DFT results

trigonal CdZnSe2 [P3m1, No. 156] / Stillinger-Weber (force field) / conventional cell volume 100.3 Å³ / number of formula units Z 1
tetragonal Cs4LiTiO4 [I-4, No. 82] / GGA-PBE / conventional cell volume 925.8 Å³ / number of atoms in the cell 20
rhombohedral Li2FeCrO4 [R-3m, No. 166] / r2SCAN+U / conventional cell volume (hexagonal axes) 214.6 Å³ / number of formula units Z 3
melilite-type Na2LiBe2F7 / r²SCAN / conventional cell volume 271.9 Å³ / number of formula units Z 2 / volume per atom 11.33 Å³
KLiNb2O6 [Amm2] / r²SCAN / conventional cell volume 254.1 Å³ / number of atoms in the cell 20 / volume per atom 12.70 Å³
tetragonal bismuth oxyselenide (Bi2O2Se) [I4/mmm, No. 139] / SevenNet-l3i5 (machine-learned potential) / conventional cell volume 190.9 Å³ / number of atoms in the cell 10
tetragonal PbSi4C5 [I-4, No. 82] / GGA-PBE / conventional cell volume 234.2 Å³ / number of formula units Z 2
cubic MgHfNi4 [F-43m, No. 216] / GGA-PBEsol / conventional cell volume (Z = 4) 307.7 Å³